PET-OMAD-S (machine-learned potential) run on Mg2CdSeTe2 (space group I-4m2) finished: cell volume V = 373.1 Å³, number of atoms in the cell = 12
PET-OMat-S (machine-learned potential) run on WTeO6 (space group P2/m) finished: cell volume V (24 atoms) = 366.1 Å³
CHGNet 0.3.0 (machine-learned potential) run on CuH (space group P63mc) finished: cell volume V = 32.23 Å³, number of formula units Z = 2
WC run on PtLa2O2 (space group I4/mmm) finished: cell volume V = 192.7 Å³, number of formula units Z = 2
r²SCAN run on In4Au2Np2Y3 (space group Pbam) finished: cell volume V = 558.1 Å³, number of formula units Z = 2, volume per atom = 25.37 Å³
SevenNet-0 (machine-learned potential) run on GeSiO4 (space group Cmmm) finished: cell volume V = 106.4 Å³, number of formula units Z = 2
CHGNet 0.3.0 (machine-learned potential) run on SnSrFeBiO6 (space group F-43m) (remark: not the ground state) finished: cell volume V = 553.9 Å³, number of formula units Z = 4
r²SCAN run on ScCuOS (space group R-3m) finished: cell volume V (hexagonal axes, Z = 6) = 326.5 Å³
GGA-PBEsol run on PtPd4MgSe (space group P4/mmm) finished: cell volume V = 109.3 Å³, number of atoms in the cell = 7, volume per atom = 15.62 Å³
r2SCAN+U run on MoCeO3 (space group Pnma) finished: cell volume V = 265.6 Å³, number of atoms in the cell = 20
GGA-PBEsol run on germanium oxide (space group C2/m) finished: cell volume V (18 atoms) = 178.2 Å³
r²SCAN run on TmTaSi (space group P4/nmm) finished: cell volume V = 119.9 Å³, number of atoms in the cell = 6
GGA-PBE run on BiRu2Np3 (space group P4/mmm) finished: cell volume V = 265.3 Å³, number of atoms in the cell = 12, volume per atom = 22.11 Å³
PBE+U run on Eu2Zn2In (space group P4/mbm) finished: cell volume V (Z = 2) = 276.4 Å³
r²SCAN run on Pd7Ca (space group P63/mmc) finished: cell volume V (Z = 2) = 252.8 Å³
r²SCAN run on AgSr2Si3 (space group Fmmm) finished: cell volume V = 1148 Å³, number of formula units Z = 8, volume per atom = 23.92 Å³
GGA-PBEsol run on CrB-type YGe finished: cell volume V (8 atoms) = 176.0 Å³
optPBE-vdW run on Zn3HgSnS3Te2 (space group Cm) finished: cell volume V (20 atoms) = 543.3 Å³, volume per atom = 27.16 Å³
PET-OMat-S (machine-learned potential) run on WZrCuO6 (space group P42nm) finished: cell volume V = 217.6 Å³, number of atoms in the cell = 18
r2SCAN+rVV10 run on BiSnNa2 (space group Pbcm) finished: cell volume V (Z = 4) = 467.2 Å³, volume per atom = 29.20 Å³
rev-vdW-DF2 run on MoW3O8 (space group Imm2) finished: cell volume V = 277.9 Å³, number of formula units Z = 2, volume per atom = 11.58 Å³
rVV10 run on HfSnSSe3 (space group Pm) finished: cell volume V (6 atoms) = 157.5 Å³
r²SCAN run on VTaN (space group P3m1) finished: cell volume V (Z = 1) = 35.92 Å³
r2SCAN+rVV10 run on Nb3Te4 (space group P63/m) finished: cell volume V = 364.0 Å³, number of atoms in the cell = 14
HSEsol run on Sn8PdZn15O32 (space group C2/m) finished: cell volume V (Z = 2) = 1276 Å³
r²SCAN run on PdNiSr6 (space group P-31c) finished: cell volume V (16 atoms) = 677.8 Å³
r²SCAN run on TiMg4N4 (space group Cmcm) finished: cell volume V (36 atoms) = 437.4 Å³, volume per atom = 12.15 Å³
HSE run on Na2SrAsH (space group P4/mbm) finished: cell volume V (10 atoms) = 217.4 Å³
rVV10 run on RuOCl2 (space group Immm) finished: cell volume V (Z = 2) = 148.6 Å³
GAM run on AlCuMg (space group Cmcm) (remark: doubtful: it relaxed to a cell whose proportions differ from the given one's by over 8%) finished: cell volume V (12 atoms) = 192.1 Å³
GGA-PBEsol run on NbTaY3La3O14 (space group P1) finished: cell volume V (Z = 1) = 301.9 Å³
EAM (force field) run on TiMoCu2 (space group Pmn21) finished: cell volume V = 116.6 Å³, number of formula units Z = 2